Simulation summary

NiTiO3 [R3c] was studied in DFT-HSE06, where its computed band gap equals 4.17 eV.
Ti2TaAl5 [I4/mmm] was studied in DFT-r2SCAN, where its states at Fermi level with spin-orbit coupling equals 0.58 per eV per atom and its cohesive energy with spin-orbit coupling equals 4.72 eV/atom.
Within r2SCAN with HSE06 band edges, a tantalum self-interstitial in ferroelectric lithium tantalate [R3c] (growth conditions giving the lowest defect formation energy) (remark: further charges may be stable) is found to have a formation energy with Fermi level at valence band top (charge +5) of -18.38 eV, a formation energy with Fermi level at valence band top (charge +4) of -14.10 eV, a formation energy with Fermi level at valence band top (charge +3) of -9.77 eV and a formation energy with Fermi level at valence band top (charge +2) of -5.18 eV.
Within DFT-r2SCAN, NbMn4Ru [F-43m] is found to have a states at the Fermi level of 0.93 per eV per atom.
VAu2 [Cmcm] was studied in revPBE (remark: in its own antiferromagnetic order), where its net magnetic moment equals 0.00 μB per atom.
Within HSE06 + SOC, electrons as charge carriers in SrMgZnF6 [P-31c] is found to have a highest power factor over relaxation time (300 K) of 3.0 ×10¹⁰ W/(m K² s) and a highest power factor over relaxation time (900 K) of 17 ×10¹⁰ W/(m K² s).
InS(101) (Pnnm) on ZnGa2O4(111) (Fd-3m) was studied in r2SCAN+rVV10, where its work of separation equals 2.17 J/m², its shortest distance across equals 2.15 Å and its interface dipole equals 1.39 eV.
A neutral interstitial copper atom in MoZnInF6 [P312] (27-atom host supercell) was studied in DFT-HSE06, where its computed gap between filled and empty levels equals 0.878 eV, its net spin moment of the cell equals 10 μB and its largest spin moment on one atom equals 2.622 μB.
Tl3AgBe2F8 [P-3m1] was studied in DFT-r2SCAN, where its electrons per atom (filled shells, F 2p) equals 5.6 and its band centre from the valence band top (filled shells, F 2p) equals -3.18 eV.
KLi2CrH6 [Pnnm] was studied in r2SCAN shifted to the HSE06 gap, where its refractive index at long wavelengths equals 1.85, its electronic permittivity equals 3.43, its refractive index at 589 nm equals 1.91, its birefringence at long wavelengths equals 0.082, its birefringence at 589 nm equals 0.098 and its Abbe number equals 19.
Gd3CuO6 [P-1] was studied in DFT-r2SCAN, where its formation energy equals -2.97 eV per atom.
Within DFT-r2SCAN, BaCd2Ge2 [I4/mmm] is found to have a field gradient Vzz (Ba) of 4.34 ×10²¹ V/m², a field gradient's asymmetry (Ba) of 0.00, a quadrupole coupling size (Ba) of 24.8 MHz, a highest NQR line (Ba) of 12.4 MHz, a field gradient Vzz (Cd) of -3.92 ×10²¹ V/m² and a field gradient's asymmetry (Cd) of 0.00.
calcite-type zinc carbonate was studied in DFT-r2SCAN, where its rms displacement along one axis at 298 K (Zn) equals 0.080 Å, its rms displacement along one axis at 298 K (C) equals 0.071 Å and its rms displacement along one axis at 298 K (O) equals 0.082 Å.
NaYbSiO4 [Pnma] was studied in DFT-r2SCAN, where its shear modulus equals 51.9 GPa, its Young's modulus equals 135 GPa, its Poisson ratio equals 0.30, its density equals 5.38 g/cm³, its hydrostatic bulk modulus equals 109 GPa and its universal anisotropy index equals 0.12.
a SrPoO3(010) slab [Pna21] was studied in DFT-r2SCAN, where its surface ionization energy equals 4.75 eV.
Within r2SCAN+U+rVV10, Na6NiI8 [Fm-3m] is found to have a mean Bader charge (Na) of 0.86 e, a mean Bader charge (Ni) of 0.85 e and a mean Bader charge (I) of -0.75 e.